Calculations on bcc Co with DFT (PBE) yield a volume of the conventional unit cell of 22.29 Å³ and a number of atoms in the cell of 2.
With r2SCAN+D4, we obtain for (NF4)(HF2) [I-4m2] a volume of the conventional unit cell (16 atoms) of 201.9 Å³ and a volume per atom of 12.62 Å³.
Calculations on the palladium tin antimonide Pd6SnSb [P4/mmm] with r2SCAN meta-GGA yield a volume of the conventional unit cell (Z = 1) of 129.1 Å³.
Calculations on the Ti-Mo-Al-Ni compound Ti2MoAl8Ni [P3m1] with EAM (force field) yield a volume of the conventional unit cell (12 atoms) of 198.2 Å³ and a volume per atom of 16.52 Å³.
With SevenNet-l3i5 (machine-learned potential), we obtain for face-centered cubic Ag a volume of the conventional unit cell of 72.27 Å³, a number of atoms in the cell of 4 and a volume per atom of 18.07 Å³.
With DFT (PBEsol), we obtain for Cu2Ga [P-3m1] a volume of the conventional unit cell (6 atoms) of 74.24 Å³ and a volume per atom of 12.37 Å³.
With r2SCAN meta-GGA, we obtain for the zirconium aluminum germanide ZrAlGe2 [P4/mmm] a volume of the conventional unit cell (4 atoms) of 70.52 Å³ and a volume per atom of 17.63 Å³.
Calculations on Si5C [Fmmm] with GFN1-xTB (tight binding) yield a volume of the conventional unit cell (48 atoms) of 924.7 Å³.
Calculations on HgZnSSe [P2221] with DFT (PBEsol) yield a volume of the conventional unit cell of 189.5 Å³ and a number of atoms in the cell of 8.
Calculations on the vanadium sulfide V4S7 [P-3] with r2SCAN meta-GGA yield a volume of the conventional unit cell (22 atoms) of 392.3 Å³.
Calculations on the Mo-Pd compound MoPd8 [I4/mmm] with r2SCAN meta-GGA yield a volume of the conventional unit cell of 267.5 Å³ and a number of formula units Z of 2.
With EAM (force field), we obtain for the Ti-Mo-Al compound Ti3Mo2Al [P4/mmm] (remark: doubtful: it relaxed to a cell whose proportions differ from the given one's by over 8%) a volume of the conventional unit cell of 101.2 Å³ and a number of atoms in the cell of 6.